Computed values

compound	space group	theory	result
KNaOsF6	P312	r2SCAN meta-GGA	conventional cell volume 153.4 Å³; number of formula units Z 1
orthorhombic Nd$_{2}$NCl$_{2}$F	Ibam	r2SCAN meta-GGA	unit-cell volume (Z = 4) 464.2 Å³
B2 rhodium aluminide	Pm-3m	DFT (PBEsol)	volume of the conventional unit cell (2 atoms) 26.25 Å³; volume per atom 13.13 Å³
Sc3CoNiPt	I4/mmm	BEEF-vdW	volume of the unit cell (24 atoms) 398.6 Å³
tetragonal Ag$_{14}$Te	P4/nmm	r2SCAN+rVV10	unit cell volume 547.8 Å³; number of formula units Z 2
tetragonal TiNbN	P4/nmm	DFT (PBEsol)	cell volume (Z = 2) 74.86 Å³
tetragonal Ag$_{4}$Ru$_{5}$	I4/mmm	MACE-MPA-0 (machine-learned potential)	unit cell volume 282.2 Å³; number of atoms in the cell 18
orthorhombic LaCoO$_{2}$Se	Pmm2	DFT (PBEsol)	unit cell volume 77.54 Å³; number of atoms in the cell 5; volume per atom 15.51 Å³
rhombohedral SrMgI$_{4}$	R-3m	DFT (PBE)	cell volume (hexagonal axes, 18 atoms) 721.3 Å³
rhombohedral Sc$_{4}$Cu$_{2}$ZnAl	R-3m	r2SCAN meta-GGA	cell volume V (hexagonal axes) 433.3 Å³; number of formula units Z 3; volume per atom 18.06 Å³
CuFeSe2	P-4m2	HSEsol	conventional cell volume 83.48 Å³; number of formula units Z 1
trigonal Rh$_{2}$WO$_{6}$	P-31m	r2SCAN+U	cell volume 93.87 Å³; number of formula units Z 1
cubic Al$_{3}$GaAs$_{4}$	P-43m	PET-OMAD-S (machine-learned potential)	cell volume V 183.0 Å³; number of formula units Z 1; volume per atom 22.88 Å³
tetragonal CuNiO$_{2}$	I4$_{1}$22	HSE06 hybrid DFT	unit-cell volume 164.0 Å³; number of atoms in the cell 16; volume per atom 10.25 Å³
triclinic Ba$_{7}$MgW$_{8}$O$_{32}$	P1	B3LYP	unit-cell volume 821.3 Å³; number of formula units Z 1; volume per atom 17.11 Å³
monoclinic Li$_{3}$Ca$_{2}$RuO$_{6}$	C2/m	r2SCAN meta-GGA	cell volume V (24 atoms) 266.9 Å³
cubic ZnMn$_{2}$Te$_{4}$	Fd-3m	r2SCAN+rVV10	unit cell volume (Z = 8) 1506 Å³; volume per atom 26.90 Å³
trigonal Co$_{2}$In$_{3}$	P-3m1	DFT (PBEsol)	unit cell volume 85.50 Å³; number of formula units Z 1; volume per atom 17.10 Å³
rock-salt silver monochloride	-	BLYP	unit cell volume (8 atoms) 190.5 Å³
trigonal LaAgOS (lanthanum silver oxysulfide)	P3m1	r2SCAN+D3(BJ)-ATM	volume of the unit cell (Z = 1) 87.75 Å³
monoclinic Y$_{2}$Co$_{2}$In	C2/c	r2SCAN meta-GGA	unit cell volume (20 atoms) 408.0 Å³
monoclinic LiMn$_{2}$S$_{4}$	P2/m	r2SCAN meta-GGA	volume of the unit cell (Z = 1) 126.3 Å³
SiO2	C2	PET-MAD-S 1.6 (machine-learned potential)	unit-cell volume (Z = 8) 408.9 Å³; volume per atom 17.04 Å³
Cr2FeIr9	P-3m1	r2SCAN meta-GGA	volume of the unit cell (Z = 1) 165.4 Å³